the RPA on formation and cohesion (on r2SCAN's orbitals) gives orthorhombic MnCoSi (remark: from α-Mn and ferromagnetic hcp Co) an energy of formation from the elements within the RPA of -0.403 eV/atom.

the RPA on formation and cohesion (on r2SCAN's orbitals) predicts that α-TeO2 in P41212 has an energy of formation from the elements within the RPA of -1.09 eV/atom and a RPA atomization energy per atom of 3.46 eV/atom. Experiment gives it a formation enthalpy of -322.4 kJ/mol (298 K) and a cohesive energy of 3.57 eV per atom (heats of formation).